1. Pt7Cu5 [Pmm2, orthorhombic]: DFT-PBEsol electronic density of states near the Fermi level (within about 0.4 eV) 0.772 states/eV per atom, shear modulus (VRH average) 78.11 GPa, Young's modulus (Voigt–Reuss–Hill average) 210.8 GPa, Poisson's ratio (Hill) 0.350
2. ZrVN2 [P3m1, trigonal]: DFT (LDA) electronic density of states near the Fermi level (within about 0.4 eV) 0.618 states/eV per atom
3. TiNb2Si6 [C222], Al substituting for Si (next to 4 Nb, 9 Si and 1 Ti), 1 in 24: DFT-r2SCAN electronic density of states near the Fermi level (within about 0.4 eV) 0.269 states/eV per atom
4. Ti2TaMo5 [P4/mmm, tetragonal]: DFT (LDA) electronic density of states near the Fermi level (within about 0.4 eV) 1.043 states/eV per atom
5. Pd4Ni [C2/m, monoclinic]: SOGGA electronic density of states near the Fermi level (within about 0.4 eV) 1.505 states/eV per atom, electron spin polarization in an energy window around EF -34.39 %, maximum local spin moment 0.908 μ_B
6. La6Sb3Se2S [C2/m, monoclinic], uniaxial strain ε = -1.5% along [010]: DFT-HSE06 electronic density of states near the Fermi level (within about 0.4 eV) 0.345 states/eV per atom, E(ε) − E(0) 3.585 meV per atom, stress along the uniaxial loading direction (positive for tension) -2.550 GPa
7. Hf2Ge [I4/mcm], Mg substituting for Hf, 1 in 16: r2SCAN+SOC electronic density of states near the Fermi level (within about 0.4 eV) 0.502 states/eV per atom
8. Sc2Zr3Ti3P4 [Pmn2_1, orthorhombic], m/n superlattice, m = 2, n = 2: DFT-PBEsol electronic density of states near the Fermi level (within about 0.4 eV) 0.671 states/eV per atom
9. La2Pd3AgP4 [C222, orthorhombic]: DFT (LDA) electronic density of states near the Fermi level (within about 0.4 eV) 0.349 states/eV per atom
10. Ti6NbMoC4 [R3m, rhombohedral], neutral Nb on the Ti site (Nb_Ti) (site 2 of 2), 24-atom supercell: DFT-HSE06 electronic density of states near the Fermi level (within about 0.4 eV) 0.491 states/eV per atom
11. Co2NiAl3 [P3m1]: BEEF-vdW electronic density of states near the Fermi level (within about 0.4 eV) 0.683 states/eV per atom, electron spin polarization in an energy window around EF -40.87 %, maximum local spin moment 1.363 μ_B
12. ScRhNi4 [F-43m, cubic], Pt incorporated on the Ni sublattice (Pt_Ni), on 1 of 16 sublattice sites: DFT-r2SCAN electronic density of states near the Fermi level (within about 0.4 eV) 1.148 states/eV per atom, electron spin polarization in an energy window around EF -56.87 %, net spin magnetisation per cell 10.69 μ_B, maximum local spin moment 0.654 μ_B
13. Cu4MnTe4 [I-42m], Re substituting for Mn, 1 in 4: DFT-r2SCAN electronic density of states near the Fermi level (within about 0.4 eV) 0.376 states/eV per atom, electron spin polarization in an energy window around EF 36.00 %, net spin magnetisation per cell 12.34 μ_B, maximum local spin moment 4.177 μ_B
14. Co2AlSi2 [P-3m1], Sb substituting for Si, 1 in 18: DFT (LDA) electronic density of states near the Fermi level (within about 0.4 eV) 0.313 states/eV per atom
15. Ta2AlC MAX phase [P63/mmc], Ir substituting for Ta, 1 in 16: r2SCAN+rVV10 electronic density of states near the Fermi level (within about 0.4 eV) 0.338 states/eV per atom
16. ScCuGa2 [P4/mmm, tetragonal], W incorporated on the Sc sublattice (W_Sc), on 1 of 8 sublattice sites: r2SCAN+SOC electronic density of states near the Fermi level (within about 0.4 eV) 0.418 states/eV per atom
17. Hf3Zr3C2N4 [P3m1, trigonal], P incorporated on the C sublattice (P_C) (next to 6 Zr), on 1 of 6 sublattice sites: DFT-PBEsol electronic density of states near the Fermi level (within about 0.4 eV) 0.271 states/eV per atom
18. Ba3Al2Se6 [I4/mmm]: DFT-r2SCAN electronic density of states near the Fermi level (within about 0.4 eV) 0.101 states/eV per atom
19. Ag2HgSnTe4 [Pmm2, orthorhombic]: DFT-r2SCAN electronic density of states near the Fermi level (within about 0.4 eV) 0.189 states/eV per atom, total-energy difference E − E(ordered I-42m) 26.61 meV per atom
20. Cu2AgZn4 [C2/m]: WC electronic density of states near the Fermi level (within about 0.4 eV) 0.238 states/eV per atom
21. TiRhP [Pnma, orthorhombic]: DFT-HSE06 electronic density of states near the Fermi level (within about 0.4 eV) 0.201 states/eV per atom
22. PtSiGe [Imma, orthorhombic]: DFT-r2SCAN electronic density of states near the Fermi level (within about 0.4 eV) 0.290 states/eV per atom, total-energy difference E − E(ordered P4/nmm) 17.85 meV per atom
23. La3Pd4Si4 [Immm, orthorhombic]: DFT-HSE06 electronic density of states near the Fermi level (within about 0.4 eV) 0.512 states/eV per atom
24. Sr2YScPd4Zn4 [C2/m]: HISS electronic density of states near the Fermi level (within about 0.4 eV) 0.486 states/eV per atom